DFT results

Task: estimate the DFT (r2SCAN) result for orthorhombic Li2Cu3GaSi2 in Amm2, orthorhombic.
Answer: magnetic moment 0.00 μB/formula unit

Task: estimate the r²SCAN+rVV10 result for tetragonal HgZn3Te4 in I-42m, tetragonal.
Answer: magnetic moment 0.00 μB/formula unit

Q: What does hybrid DFT (HSE06) give for orthorhombic Cs2NiO3 in Cmcm, orthorhombic?
A: The magnetic moment is 0.00 μB/formula unit.

Q: What does r²SCAN+rVV10 give for orthorhombic Tl2PdSe2 in Pbam, orthorhombic?
A: The magnetic moment is 0.00 μB/formula unit.

Task: estimate the r²SCAN+rVV10 result for YRu3P4 in Pc.
Answer: magnetic moment 0.00 μB/formula unit

Task: estimate the DFT (r2SCAN) result for monoclinic Sc2SeS2 in C2/m, monoclinic.
Answer: magnetic moment 0.00 μB/formula unit

Task: estimate the DFT (r2SCAN) result for orthorhombic W2Cr3Fe in Amm2, orthorhombic (remark: another spin order may be lower).
Answer: magnetic moment 2.68 μB/formula unit

Q: What does rVV10 give for FeCl4 in I-42m?
A: The magnetic moment is 4.0 μB/formula unit.

Task: estimate the DFT (r2SCAN) result for monoclinic Ba3Si4P6 in P2_1/m, monoclinic.
Answer: magnetic moment 0.00 μB/formula unit

Q: What does hybrid DFT (HSE06) give for tetragonal Be7Cd8SnSi16As32 in I-4, tetragonal?
A: The magnetic moment is 0.00 μB/formula unit.

Task: estimate the r²SCAN+U+rVV10 result for rhombohedral MnZrBr6 in R-3, rhombohedral.
Answer: magnetic moment 0.00 μB/formula unit

Task: estimate the DFT (r2SCAN) result for cubic LiPd2Al in Fm-3m, cubic.
Answer: magnetic moment 0.00 μB/formula unit

Task: estimate the DFT-PBEsol result for CoFe2Se4 in C2/m (remark: other calculations of this phase find no net moment).
Answer: magnetic moment 2.51 μB/formula unit

Q: What does DFT (r2SCAN) give for tetragonal MgCdGe2As4 in I-4, tetragonal?
A: The magnetic moment is 0.00 μB/formula unit.

Q: What does B3LYP give for calcium acetylide-I?
A: The magnetic moment is 0.00 μB/formula unit.

Task: estimate the hybrid DFT (HSE06) result for CrUO4 in Pbcn.
Answer: magnetic moment 4.00 μB/formula unit